crystal  symmetry  method  result
WMoS4  No. 160  PBE+D3(BJ)  volume of the unit cell (hexagonal axes) 310.9 Å³; number of formula units Z 3
Na2YSbS4  P2/m  r²SCAN  volume of the unit cell 182.1 Å³; number of formula units Z 1
VRhSb  No. 216  r²SCAN  volume of the unit cell 221.0 Å³; number of atoms in the cell 12
CaMg2  No. 194  PBEsol  volume of the unit cell (Z = 4) 331.4 Å³